First-principles data

At the LDA level, CuAl in Pm-3m (+0.8% biaxial strain in the (001) plane) (remark: doubtful: the k-mesh, or the interpolation on it, may be too coarse) shows a lowest optical phonon at the zone centre (negative if imaginary) of 259.6 cm⁻¹.

At the r2SCAN level, Va_{Pd}^× in YPd2In in Fm-3m (Pd-rich growth conditions) shows a unrelaxed formation energy of 1.21 eV and a change of net moment of 0.0 μB.

According to r2SCAN+rVV10, orthorhombic silicon diselenide (100) on an orthorhombic silver sulfate (001) substrate has a work of separation of 0.44 J/m², a shortest distance across of 2.61 Å and an interface dipole of -0.77 eV.

According to r2SCAN, La6InSb in P4/mmm has a unscreened plasma energy of free electrons of 3.44 eV, a least unscreened plasma energy over polarisations of 3.28 eV, a lowest plasmon of 9.95 eV, a plasmonic quality −ε1/ε2 at 633 nm of 0.70, a sunlight absorbed by an opaque piece of 34 % and a daylight through a 10 nm film of 28 %.

According to r2SCAN, langasite-type La3Zn3SbSi2O14 has a theoretical least direct gap of 4.06 eV and a theoretical band gap with spin-orbit coupling of 3.99 eV.

According to r2SCAN with HSE06 band edges, Zn vacancy in MgZn3Se4 in P-43m has a transition level above valence band (-1/-2) of 1.26 eV and a transition level below conduction band (-1/-2) of 1.37 eV.

At the r2SCAN level, Ni7PtSn8 in P-3m1 shows a lattice constant a of 7.944 Å, a lattice constant c of 5.110 Å, a density of 9.250 g/cm³, a mean distance to the nearest neighbour of 2.570 Å, a shortest distance from Ni to its first shell of neighbours of 2.555 Å and a longest distance from Ni to its first shell of neighbours of 2.665 Å.

At the r2SCAN0 level, HfZr4Se10 in P-3m1 shows a theoretical smallest direct gap of 2.704 eV.

At the r2SCAN level, the 99Ru Mössbauer spectrum of TaNi2Ru in I4/mmm shows an isomer shift against Ru metal (Ru) of 0.04 mm/s, a quadrupole coupling (Ru) of -0.98 mm/s, a field gradient Vzz (Ru) of -12.7 ×10²¹ V/m² and a field gradient's asymmetry (Ru) of 0.00.

At the r2SCAN level, AgIn(SO4)2 in C2/m shows a nearest neighbours (S–O) of 1.44 Å, a nearest neighbours (In–O) of 2.12 Å and a nearest neighbours (Ag–O) of 2.39 Å.

According to r2SCAN+rVV10 and r2SCAN, NH4BAsO4F in Cc (remark: signs depend on the cell's orientation) has a piezoelectric strain coefficient (d31) of -0.5 pC/N, a piezoelectric strain coefficient (d32) of 0.6 pC/N, a piezoelectric strain coefficient (d33) of -3.5 pC/N and a piezoelectric strain coefficient (d35) of -1.8 pC/N.

At the r2SCAN level, Ba2Pd6GaSn in C2/m shows a quadrupole coupling size (Ga) of 53.4 MHz, a highest NQR line (Ga) of 26.7 MHz, a field gradient Vzz (Sn) of -19.2 ×10²¹ V/m² and a field gradient's asymmetry (Sn) of 0.10.

According to LDA, PuIn2 in Fd-3m has a density of states within about 0.2 eV of the Fermi level of 2.512 states/eV per atom, a spin polarisation near the Fermi level of 84.54 % and a largest spin moment on one atom of 5.363 μB.

According to r2SCAN, Va_{Ni}^× in Cu3Au-type Ni3Pt (Ni-rich growth conditions) has a unrelaxed formation energy of 1.32 eV and a change of net moment of -0.6 μB.

According to HSE06, the O_{As}–Se_{As} complex in ZB GaAs (remark: the host may rearrange around O_As–Se_As(0)) has a transition level above valence band (+2/0) of 0.47 eV and a transition level below conduction band (+2/0) of 0.88 eV.

According to r2SCAN, PtSi3P2 in P1 has a lattice constant a of 4.867 Å, a lattice constant b of 5.502 Å and a lattice constant c of 8.104 Å.